Computed values

IrScB4 (Cmmm)
functional: r2SCAN
ΔE_f: -0.6 eV/atom

Al9Ir3Th2 (Cmcm)
functional: r2SCAN
ΔE_f: -0.9 eV/atom

Au2SrCsSb2 (P-3m1)
functional: r²SCAN+rVV10
ΔE_f: -0.7 eV/atom

Na2RuO3 (C2/m)
functional: r²SCAN+rVV10
ΔE_f: -1.6 eV/atom

Ca3Si2P4 (P2_1/c)
functional: r2SCAN
ΔE_f: -1.0 eV/atom

rock-salt hafnium mononitride (Fm-3m)
functional: PBE
ΔE_f: -1.7 eV/atom
observed: formation enthalpy = -369.4 kJ/mol, or -1.914 eV/atom (NaCl type)

RhAuZn2 (Fm-3m)
functional: r2SCAN
ΔE_f: -0.3 eV/atom

HfZrCl6 (P31m)
functional: r²SCAN+rVV10
ΔE_f: -2.1 eV/atom

Ba2PtH6 (I4/mmm)
functional: r2SCAN
ΔE_f: -0.6 eV/atom

CdSiSe2S (P4_2/mnm)
functional: r2SCAN
ΔE_f: -0.7 eV/atom

Co2Cs2O5 (Cmce)
functional: r²SCAN+rVV10
ΔE_f: -1.4 eV/atom

TcLu4Te2 (I4/mcm)
functional: r²SCAN+rVV10
ΔE_f: -0.9 eV/atom

cubic perovskite lead metagermanate
functional: HSE06
ΔE_f: -1.3 eV/atom

ordered Rb0.5K0.5MgF3 (Fm-3m)
functional: r2SCAN
remark: doubtful: it includes the strain energy of another functional's geometry
ΔE_f: -3.5 eV/atom

W3Mo (Pm-3m)
functional: PET-MAD-S 1.6 (machine-learned potential)
ΔE_f: 0.6 eV/atom

ordered Sc0.25In0.5Ga0.25N (R-3m)
functional: PBE
remark: doubtful: it includes the strain energy of another functional's geometry
ΔE_f: -0.3 eV/atom

AlHfC2 (P-6m2)
functional: PBEsol
ΔE_f: 0.0 eV/atom

Al3Zn3Cs2P6 (R32)
functional: r2SCAN
ΔE_f: -0.6 eV/atom

WSnS3Se (P3m1)
functional: LDA
remark: doubtful: it includes the strain energy of another functional's geometry
ΔE_f: -0.4 eV/atom

silver bismuth telluride (R-3m)
functional: rev-vdW-DF2
ΔE_f: -0.1 eV/atom

Li(NH3)I (Cmc21)
functional: rev-vdW-DF2
ΔE_f: -0.7 eV/atom

PtIrSi2 (P4/mmm)
functional: PET-OMat-S (machine-learned potential)
ΔE_f: -0.2 eV/atom

Co4Mn2WSi (P4/mmm)
functional: r2SCAN
ΔE_f: -0.2 eV/atom

Al2MgBaSi (I4mm)
functional: PBEsol
ΔE_f: -0.2 eV/atom

La2CaP2Cl2 (R-3m)
functional: PBE
ΔE_f: -1.9 eV/atom

Pb3LaTe4 (Pm-3m)
functional: PBEsol
ΔE_f: -0.6 eV/atom

Ta7ZrSeS (P4/nmm)
functional: PBE
ΔE_f: -0.4 eV/atom

Ge2Se3Cl2 (Imm2)
functional: r²SCAN+D4
ΔE_f: -0.6 eV/atom

Si3H7O2(OH) (P1)
functional: r²SCAN+D4
ΔE_f: -0.9 eV/atom

ThIrSi (I41md)
functional: r2SCAN
ΔE_f: -1.1 eV/atom

PdNiSrAs2 (I4/mmm)
functional: r²SCAN+rVV10
ΔE_f: -0.8 eV/atom

RhGeAs (Pmn2_1)
functional: HSE06
ΔE_f: -0.6 eV/atom